Computed values

## Heusler Co₂MnGa
MACE-MPA-0 (machine-learned potential) results
unit cell volume: 189.4 Å³
number of atoms in the cell: 16
volume per atom: 11.84 Å³

## GeSiO₄ [P4̄2₁m]
PET-OMat-S (machine-learned potential) results
unit cell volume (12 atoms): 106.4 Å³
volume per atom: 8.866 Å³